Computed values

[r2SCAN+rVV10] Ru(0001) on W2C(101) (ζ-Fe2N structure) (remark: this method failed its lab check): work of separation W_sep = 4.84 J m-2, min(W_sep, 2γ_metal) = 4.84 J m-2, equilibrium contact angle = 61 deg
[DFT-r2SCAN] Cr₂C₃N₆ in R3̄c, #167: μ0M = 0.57 T
[r2SCAN+rVV10] ZnLi₂I₃Br in Pmn2₁, #31: number of electrons in occupied 3d states per Zn atom = 10, mean energy of the filled zinc 3d states measured from the valence band edge = -5.83 eV, number of electrons in occupied 5p states per I atom = 5.6, mean energy of the filled iodine 5p states measured from the valence band edge = -1.14 eV, number of electrons in occupied 4p states per Br atom = 5.7, mean energy of the filled bromine 4p states measured from the valence band edge = -1.91 eV
[r2SCAN with HSE06 band edges] ZnSr₂N₂ in I4/mmm, #139, Li on the Sr site, growth conditions most conducive to defect formation: midgap formation energy = 1.95 eV
[r2SCAN with spin–orbit coupling] V₂AgTlO₆ in C2/c, #15, electron carriers (remark: The electrons are so heavy that they may hop rather than move in bands, which the calculation assumes): thermoelectric power (TEP) at room temperature with doping of 1e+18 per cubic centimetre = -782 μV/K, thermoelectric power (TEP) at room temperature with doping of 1e+19 per cubic centimetre = -584 μV/K, thermoelectric power (TEP) at room temperature with doping of 1e+20 per cubic centimetre = -385 μV/K, thermoelectric power (TEP) at room temperature with doping of 1e+21 per cubic centimetre = -184 μV/K
[DFT-r2SCAN] ordered Al₀.₆Ga₀.₄Sb₀.₄As₀.₆ in Cm, #8, -1% (001) biaxial strain: frequency of the lowest Γ-point optical mode (negative values denote imaginary frequencies) = 55.76 cm⁻¹
[DFT-r2SCAN] Mo6Cr7 in R-3m: shortest Cr–Cr bond length = 2.39 Å, shortest Mo–Mo bond length = 2.47 Å, minimum molybdenum–chromium bond distance d_min = 2.67 Å
[DFT-r2SCAN] L21 SnVCo₂: net magnetic moment μ = 0.8 μ_B/atom; vs observed: saturation moment per atom 0.3 μB (L2_1)
[r2SCAN+rVV10 with HSE06 band edges] monolayer SnSe₂ stacked on monolayer HfSe₃: conduction band offset ΔEc (positive if lower in HfSe₃) = -0.361 eV
[r2SCAN+U] NiUO4 in Imma: net magnetic moment μ = 0.0 μ_B/atom
[r2SCAN+rVV10] CaC2-III in C2/m: calculated density = 2.22 g/cm³, energy relative to competing phases = 104 meV/atom, cohesive energy (E_coh) = 6.02 eV atom⁻¹; vs observed: density 2.17 g/cm³ (III, X-ray density)
[DFT-r2SCAN] PaK₄O₅ in P1̄, #2: effective mass of holes in a direction inclined at 20° to [011] = 17 mₑ, hole effective mass at 12° from the normal to the bc plane = 24 mₑ, effective mass of holes in a direction inclined at 9° to [011̄] = 26 mₑ